{"formula": "Sc2InN3", "sg": "C2/m", "xc": "GGA-PBE", "volume of the unit cell (24 atoms) [Å³]": 289.0}
{"formula": "SrHfSe₃", "sg": "#38", "xc": "PET-MAD-S 1.6 (machine-learned potential)", "volume of the unit cell (Z = 2) [Å³]": 284.4}
{"formula": "Dy₃BeCrS₇", "sg": "#173", "xc": "r²SCAN", "volume of the unit cell [Å³]": 475.4, "number of formula units Z": 2}
{"formula": "SrMgAl₄", "sg": "#191", "xc": "GGA-PBEsol", "volume of the unit cell (Z = 1) [Å³]": 131.7, "volume per atom [Å³]": 21.95}
{"formula": "Zr3TiPd4Sn4", "sg": "P-43m", "xc": "GGA-PBEsol", "volume of the unit cell [Å³]": 246.3, "number of atoms in the cell": 12}
{"formula": "C₁₂H₁₆N₆O₂", "sg": "#15", "xc": "r2SCAN+rVV10", "volume of the unit cell (144 atoms) [Å³]": 1297}
{"formula": "LuScAl₂O₆", "sg": "#146", "xc": "r²SCAN", "volume of the unit cell (hexagonal axes) [Å³]": 297.7, "number of atoms in the cell": 30}
{"formula": "ScCu2Zn", "sg": "Fm-3m", "xc": "r²SCAN", "volume of the unit cell [Å³]": 230.3, "number of atoms in the cell": 16, "volume per atom [Å³]": 14.39}
{"formula": "SrZrO₃", "sg": "#63", "xc": "HSE", "volume of the unit cell [Å³]": 553.2, "number of atoms in the cell": 40}
{"formula": "Cr₂GeS₄", "sg": "#10", "xc": "r2SCAN+rVV10", "volume of the unit cell [Å³]": 127.8, "number of atoms in the cell": 7, "volume per atom [Å³]": 18.26}
{"formula": "B₄As₃P", "sg": "#31", "xc": "r²SCAN", "volume of the unit cell [Å³]": 210.4, "number of formula units Z": 2, "volume per atom [Å³]": 13.15}
{"formula": "RbAg₂TlSe₂", "sg": "#164", "xc": "LDA", "volume of the unit cell (6 atoms) [Å³]": 152.0}
{"formula": "Ir₂TlSi₂", "sg": "#164", "xc": "GGA-PBEsol", "volume of the unit cell (Z = 1) [Å³]": 84.16}
{"formula": "Sc₄Nb₄SnGe₃", "sg": "#107", "xc": "r2SCAN+rVV10", "volume of the unit cell [Å³]": 467.6, "number of formula units Z": 2, "volume per atom [Å³]": 19.48}
{"formula": "Hg₂Cd₂S₂TeSe", "sg": "#1", "xc": "GGA-PBEsol", "volume of the unit cell [Å³]": 677.0, "number of atoms in the cell": 24}
{"formula": "Ti3Co3SnSi2", "sg": "P-62m", "xc": "optB86b-vdW", "volume of the unit cell (Z = 1) [Å³]": 125.6}
{"formula": "KSrF₃", "sg": "#59", "xc": "r²SCAN", "volume of the unit cell (Z = 2) [Å³]": 179.9, "volume per atom [Å³]": 17.99}
{"formula": "Ni2VTe3", "sg": "P21/m", "xc": "r2SCAN+rVV10", "volume of the unit cell [Å³]": 264.4, "number of formula units Z": 2}
{"formula": "NbWCo₆", "sg": "#187", "xc": "LDA", "volume of the unit cell [Å³]": 88.63, "number of formula units Z": 1}
{"formula": "La4Au5Zn3", "sg": "Pm", "xc": "r²SCAN", "volume of the unit cell (Z = 1) [Å³]": 278.4, "volume per atom [Å³]": 23.20}
{"formula": "Li₃Zn", "sg": "#225", "xc": "r²SCAN", "volume of the unit cell [Å³]": 261.4, "number of formula units Z": 4}
{"formula": "LaOs2Si2", "sg": "I4/mmm", "xc": "r²SCAN", "volume of the unit cell [Å³]": 179.6, "number of atoms in the cell": 10}
{"formula": "GdNi4B", "sg": "P6/mmm", "xc": "r²SCAN", "volume of the unit cell (12 atoms) [Å³]": 147.1, "volume per atom [Å³]": 12.26}
{"formula": "Pb₃SbTe₂", "sg": "#164", "xc": "r2SCAN+rVV10", "volume of the unit cell (6 atoms) [Å³]": 198.7}